First-principles data

a learned potential, harmonic, on a structure that the potential relaxed and DFT didn't predicts that monoclinic GaO (gallium monoxide) [P21/m, no. 11] has a frequency of the softest zone-centre optic mode with a machine-learning interatomic potential (negative when imaginary) of 27 1/cm, an ω_max(Γ) (MLIP, no LO-TO splitting) of 774 1/cm, a lowest phonon frequency at cell-doubling wavevectors from a machine-learning potential (negative if imaginary) of 25 1/cm, a frequency of the most unstable phonon mode with a machine-learned interatomic potential (negative, or 0 if all modes are stable) of 0 1/cm, a phonon ω_max (MLIP) of 800 1/cm and a first moment of the normalised phonon DOS from a machine-learned potential of 335 1/cm. PBE+D3(BJ) predicts that a sheet of Y2Te2Se (two layers, turned 180°, Te over Te) has an interlayer binding energy of the bilayer of 0.257 J/m2. DFT-r2SCAN predicts that CrWN2 [Amm2] has a ρ of 10.77 g/cm3, a formation energy with respect to competing phases of 40 meV atom⁻¹ and an E_coh of 5.88 eV/atom. r2SCAN+rVV10 gives rhombohedral aluminum fluoride (remark: without LO-TO splitting) a highest Γ-point phonon frequency of 697 1/cm. DFT-PBEsol gives tetragonal KLiTe [P4/nmm, no. 129] a lowest zone-center optical phonon frequency (negative if imaginary) of 68.41 1/cm, an average lattice thermal conductivity at 300 K of 2.338 W/(m K), a phonon thermal conductivity perpendicular to the c-axis at 300 K of 2.801 W/(m K), a c-axis κ_lat at 300 K of 1.411 W/(m K) and a direction-averaged lattice contribution to the thermal conductivity at 300 K with every element isotopically pure of 2.432 W/(m K). r2SCAN+rVV10 gives triclinic CsC2N3 (cesium dicyanamide) [P1, no. 1] a computed lowest direct bandgap of 3.14 eV. DFT-HSE06 gives tetragonal CrF6K2Li [P4/mmm, no. 123] a computed E_gap of 5.13 eV. DFT-r2SCAN predicts that rhombohedral O12PoTl6 [R-3, no. 148] has a ρ of 10.16 g/cm3 and an E_coh of 3.34 eV/atom. DFT-r2SCAN predicts that AgInTe2 [I-42d] has a harmonic mean of the directional hole effective masses of 0.148 m0. DFT-r2SCAN gives LiNi2N [P4/mbm] a ρ of 4.59 g/cm3, a formation energy with respect to competing phases of 58 meV atom⁻¹, an E_coh of 4.09 eV/atom and a total density of states (TDOS) at EF of 0.42 per eV per atom. r2SCAN+U predicts that tetragonal CsF3Fe [I4/mcm, no. 140] has a formation enthalpy of -2.75 eV/atom. r2SCAN+rVV10 gives tetragonal Cl3OOs [P42/mnm, no. 136] a largest atomic magnetic moment of 0.82 μ_B, a μ0M of 0.00 T and an energy of the lowest non-ferromagnetic order relative to the ferromagnetic state of -74 meV per magnetic atom. r2SCAN+D4 gives BiTeO3F [P21] a minimum optical phonon frequency at q = 0 of 60 1/cm, a wavenumber of the highest vibrational mode at the Brillouin zone center with TO–LO splitting of 805 1/cm and a smallest principal static dielectric constant of 17.32. DFT-PBEsol gives rock salt lanthanum monosulfide [Fm-3m, no. 225] (-2.4% (001) biaxial strain) a lowest zone-center optical phonon frequency (negative if imaginary) of 260.6 1/cm and a mean free path of electrons at 300 K of 8.935 nm. AMSET (r2SCAN's bands fitted to HSE06's, with spin-orbit coupling) predicts that orthorhombic Be2S3Zn [Cmc21, no. 36] has a μp at 300 K from AMSET of 36 cm²/Vs, a p-type Seebeck coefficient S (10¹⁹ cm⁻³, 300 K, AMSET) of 313 μV K⁻¹, an AMSET electrical conductivity at 300 K for a hole concentration of 10¹⁹ cm⁻³ of 42 S/cm, a hole drift mobility along the second-best axis at T = 300 K from AMSET of 43 cm²/Vs, a μh (p = 10¹⁹ cm⁻³, 300 K, AMSET) of 26 cm²/Vs and a polar optical phonon scattering rate of holes in the pure crystal at 300 K of 44.0 per ps. r2SCAN+U predicts that monoclinic CrMnO6Sr2 [Cm, no. 8] has a ρ of 5.35 g/cm3 and a formation energy with respect to competing phases of 29 meV atom⁻¹.